Simulation summary

Formula	Space group	Case	Method	Remark	Result
C3Si5Ge8	R3m	-	GGA-PBEsol	-	compression modulus 95 GPa
Li2AmF6	P-31m	-	r²SCAN	-	electron effective mass 23.00 m_e
Au3NbTe4	Imm2	-	vdW-DF2	doubtful: it includes the strain energy of another functional's geometry	ΔE_f 0.12 eV per atom
ZnMnIn2O6	R3	-	r2SCAN+U	-	magnetic moment per atom 0.30 Bohr magnetons per atom
BaMn(PO4)2(100) surface	C2/m	-	r2SCAN+U	-	surface energy 0.91 J/m2
LaNb(PO4)2(SO4)	Cc	-	r²SCAN	-	compression modulus 62 GPa
TmRhGe(100) surface	Pnma	terminated by half a plane of Tm, with Rh beneath	r²SCAN	-	change in distance of the outermost Tm atoms from the slab midplane on relaxation -0.20 Å
ScCo2BSi	I4mm	(100) surface, 3.6 Å film	r²SCAN	-	DOS within ~0.2 eV of E_F 0.526 states/eV per atom
P63/mmc Ti2AlC(0001) on I-42m Cu2WS4(001)	-	-	r2SCAN+rVV10	this method failed a lab check: work of separation	work of interfacial separation 2.88 J/m2
Zn3TeSe2	Cc	-	r2SCAN+rVV10 and r2SCAN	-	highest electromechanical coupling k² in the thickness-shear mode 0.0 %; highest e_31,f under substrate clamping 0.01 C/m2; max. energy harvesting FoM 0 GPa
Tl3FeF6	P21/c	-	r2SCAN+U	-	Fe–F nearest-neighbor distance 1.95 Å; Tl–F nearest-neighbor distance 2.69 Å
ZrIrPtCu	Pmmm	-	r²SCAN	-	Zr 4d orbital occupancy per atom 3.0; Zr 4d-band center vs. E_F (occupied states) -4.05 eV; Ir 5d orbital occupancy per atom 8.1; Ir 5d-band center vs. E_F (occupied states) -3.29 eV; Pt 5d orbital occupancy per atom 8.9; Pt 5d-band center vs. E_F (occupied states) -4.28 eV
BaCrWO6	C2	-	r2SCAN+U	-	average Bader volume of Ba 25.4 Å3; average Bader volume of Cr 6.9 Å3; average Bader volume of W 8.7 Å3; average Bader volume of O 15.0 Å3
PuSbOSe2	P4/nmm	-	r2SCAN+rVV10	-	magnetization 0.50 T; P(E_F) 69 %
Ba4Sb6O19	I23	self-trapped hole	r²SCAN	-	energy gain upon self-trapping 0.92 eV; E_t − E_v 1.86 eV; structural distortion energy ΔE_dist 0.94 eV
Cu3VSe4	P-43m	(111) surface, ending in V over 3 Se and, on the other side, ending in 3 Cu over Se	r²SCAN	-	γ_avg 0.61 J/m2; half the trace of the mean surface stress tensor (tensile positive) 0.3 N/m
La5Cu2Al	I4/mcm	-	r²SCAN	-	compression modulus 41 GPa
FrCdCl3	P63/mmc	-	r²SCAN	-	min. optical phonon freq. at Γ (imag. as negative) 24.33 1/cm; ⟨ε_∞⟩ 2.882; long-wavelength index of refraction (isotropic average) 1.698; n_e − n_o 0.053
hexagonal FeGe	P6/mmm	at 300 K	r²SCAN	metallic, and in good metals electrons carry most of the heat; the lattice part leaves out scattering by electrons, so may be too high	lattice contribution to the thermal conductivity along a within one grain of size 100 nm 6.0 W/(m·K); lattice thermal conductivity along the b axis within a single 100 nm grain 6.0 W/(m·K); lattice thermal conductivity along the c axis within a single 100 nm grain 7.3 W/(m·K)
BaNbF6	R-3m	-	r²SCAN	-	in-plane (ab) hole effective mass 19 m_e; hole effective mass along [001] 32 m_e
RbLiNpBr5	C2/c	-	r2SCAN+rVV10	-	valence-band separation E_v1 − E_v2 within the VBM spin channel 0.07 eV
Mn2Sn3O8	C2/m	-	r2SCAN+U	-	elastic modulus c44 62.6 GPa; elastic modulus c55 44.7 GPa; elastic modulus c66 18.4 GPa; elastic modulus c15 12.3 GPa; elastic modulus c25 -11.4 GPa; elastic modulus c35 -37.4 GPa
LiAsF6·3H2O	P63mc	-	r2SCAN+rVV10	without LO-TO splitting	highest optical phonon frequency at Γ 3804 1/cm
Ba3Al3As5	R-3c	Tm atom occupying a Ba lattice site (Tm_Ba), site at 0 0 0.25, multiplicity 6, Wyckoff letter a	r2SCAN+rVV10 with HSE06 band edges	-	unpaired electron count excluding 4f shells at charge +1 0.00; unpaired electron count excluding 4f shells at charge 0 1